DFT results

## Ba2AcSbO6 (R-3)
r²SCAN results
theoretical band-gap energy: 4.5 eV

## MgNiRhZn (F-43m)
r²SCAN results
theoretical band-gap energy: 0.0 eV

## α-V2C(010) on cubic GaN(110)
r2SCAN+rVV10 results
remark: this method failed a lab check: work of separation
work of separation: 3.35 J m⁻²

## La2B3Cl (P-6m2)
r²SCAN results
shear elastic modulus: 49.7 GPa
tensile modulus: 122 GPa
Poisson coefficient: 0.23
density: 5.27 g/cc
bulk modulus: 73.8 GPa
universal anisotropy factor AU: 0.54

## Zr2SeS3 (C2/m)
r2SCAN + SOC results
remark: The undoped crystal's own electrons and holes change the coefficient by 10 μV/K or more up to 10¹⁹ per cm³ at 900 K, and the second set's often at heavier doping and lower temperature too. Those values hang on the gap, and on giving electrons and holes the same relaxation time. r2SCAN usually makes a gap too narrow. HSE06 gives these bands a gap of 1.26 eV
S (undoped, τ ∝ 1/DOS, 900 K): -123 uV/K

## MnPd6Al5 (Cmmm)
r²SCAN results
largest magnetic moment from the spin density integrated over an atomic sphere: 4.13 μB

## Cs2Ag4CdFe6F26 (R-3m)
r²SCAN results
density: 4.52 g/cc
formation energy ΔEcp relative to the most competing phases: 20 meV atom⁻¹
cohesive energy: 4.03 eV atom⁻¹

## K3Cr2HfSe6 (C2/m)
r2SCAN+rVV10 results
heat of formation: -1.3 eV atom⁻¹

## Cs2SrU3S8 (R3m)
r2SCAN+rVV10 results
size of the spin moment per uranium atom with spin-orbit interaction included: 1.79 μB
total spin moment M_spin with spin–orbit coupling (SOC): 5.66 μB per formula unit

## CaGeN (P4/nmm)
HSE results
theoretical band-gap energy: 0.0 eV

## Sr2LaInTe4 (P2/m)
r2SCAN+rVV10 shifted to the HSE06 gap results
theoretical optical absorption onset relative to Eg: 1.46 eV
direct absorption edge (α = 10 μm⁻¹): 2.17 eV
α at 589 nm (direct transitions only): 7.4 per μm
theoretical maximum power conversion efficiency of a 0.5 μm thick solar cell from direct absorption: 3.2 %

## TaW (Cmmm)
PBEsol + SOC results
phonon energy ħω below which 50% of the resistivity ρ(77 K) arises: 17 meV

## CuFe5(PO4)6 (R3)
r2SCAN+U results
energy above hull (E_hull): 58 meV atom⁻¹
density: 3.57 g/cc

## Sr4Bi2O (I4/mmm)
HSE06 + SOC results
S_undoped(600 K): -64 uV/K
S_undoped(900 K): -32 uV/K

## Nd2US5 (Pnma)
r²SCAN results
shear elastic modulus: 41.5 GPa
tensile modulus: 106 GPa
Poisson coefficient: 0.27
density: 6.23 g/cc
bulk modulus: 76.5 GPa
universal anisotropy factor AU: 0.08

## SrNb8O14 (Pbam)
r²SCAN results
remark: without LO-TO splitting
top zone-centre optical mode: 749 1/cm

## orthorhombic SrGd2O4(100) on hexagonal MoTe2(0001)
r2SCAN+rVV10 results
work of separation: 0.374 J m⁻²
minimum interfacial distance: 3.38 Å
interfacial dipole energy: -0.625 eV

## amorphous La85Ta9Hf6 oxide
r2SCAN+rVV10 results
remark: a learned potential made the glass
mean Born effective charge (BEC) on hafnium atoms: 4.82 e
mean Born effective charge (BEC) on lanthanum atoms: 4.07 e
mean Born effective charge (BEC) on oxygen atoms: -2.62 e
mean Born effective charge (BEC) on tantalum atoms: 5.53 e

## Sr3SiO5 (I4/mcm)
GW (G0W0@r2SCAN) results
theoretical band-gap energy: 6.5 eV

## orthorhombic Nb3B4(001) on orthorhombic SrCaGe(100)
r2SCAN+rVV10 results
remark: this method failed a lab check: work of separation
work of separation: 1.56 J m⁻²

## monolayer SnS2 stacked on monolayer PtSSe
r2SCAN+rVV10 with HSE06 band edges results
remark: this method failed a lab check: barrier for holes
band offset VBM(PtSSe) − VBM(SnS2): 1.385 eV

## Sc4Ag3Sn (P4/mmm)
r²SCAN results
Re(ε) at 633 nm: -0.35
absorptive part ε2 of the complex permittivity for 633 nm light: 12

## CaTi4O9 (P4/n)
r2SCAN+rVV10 results
mean atomic volume: 12 Å^3/atom

## Cs4TlBr5 (I4)
r2SCAN+rVV10 results
Vzz(Cs): -2.07 ×10²¹ V/m²
(Vxx − Vyy)/Vzz at the Cs site: 0.92
magnitude of e²qQ/h at the Cs site: 0.172 MHz
Cs NQR frequency ν_NQR (highest line): 0.033 MHz
Vzz(Tl): -0.056 ×10²¹ V/m²
(Vxx − Vyy)/Vzz at the Tl site: 0.00

## InCdF3 (Pm-3m), on the lattice of InZnF3
G0W0+BSE results
n at 589 nm including e–h interaction: 1.999

## CoNi5In2 (I4/mmm)
SevenNet-l3i5 (machine-learned potential) results
B0: 156 GPa

## Sc4ZrAu5 (Pmmm)
r²SCAN results
slope of ln(magnetic moment) vs. ln(volume): 0.44
bulk modulus: 120 GPa

## Li3Fe3CrO8 (C2/m)
r2SCAN+U results
mh* (∥ b): 0.92 m_0
hole effective mass at 3° from the a axis: 1.7 m_0
hole effective mass at 3° from the normal to the ab plane: 7.8 m_0

## SrWO4 (P21/c)
r²SCAN results
n(W 5d) per atom summed over filled states: 3.2
centre of gravity of the occupied W 5d states with respect to the top of the valence band: -3.29 eV
n(O 2p) per atom summed over filled states: 4.9
centre of gravity of the occupied O 2p states with respect to the top of the valence band: -1.70 eV

## YCuZnAs2 (P3m1)
r²SCAN results
F_vib including zero-point energy at 50 K: 26 meV atom⁻¹
F_vib including zero-point energy at 100 K: 22 meV atom⁻¹
F_vib including zero-point energy at 200 K: 0.0 meV atom⁻¹
F_vib including zero-point energy at 298 K: -33 meV atom⁻¹
F_vib including zero-point energy at 600 K: -178 meV atom⁻¹
F_vib including zero-point energy at 1000 K: -429 meV atom⁻¹

## Au(111) coating on Ti-terminated 312 MAX-structured Ti3SiC2(0001)
r2SCAN+rVV10 results
work of separation: 4.37 J m⁻²
work of adhesion Wad (at most 2γ_metal): 2.45 J m⁻²
θc: 0 degrees
vertical distance across the interface: 2.23 Å

## NaGeO(AsO4) (C2/c)
r²SCAN results
Vzz(Na): 1.48 ×10²¹ V/m²
(Vxx − Vyy)/Vzz at the Na site: 0.32
magnitude of e²qQ/h at the Na site: 3.71 MHz
Na NQR frequency ν_NQR (highest line): 1.89 MHz
Vzz(Ge): -15.3 ×10²¹ V/m²
(Vxx − Vyy)/Vzz at the Ge site: 0.28